First-principles data

compound  space group  method  result
HfCo3B  Pm-3m, #221  HSE06  conventional cell volume (5 atoms) 55.06 Å³
Ni2RhIr  Cm, #8  r2SCAN  cell volume V 99.12 Å³; number of formula units Z 2
AuMnSn  F-43m, #216  r2SCAN  unit-cell volume (Z = 4) 255.2 Å³; volume per atom 21.27 Å³
CdMg3Se4  R-3m  mBEEF  unit cell volume (hexagonal axes) 505.4 Å³; number of atoms in the cell 24; volume per atom 21.06 Å³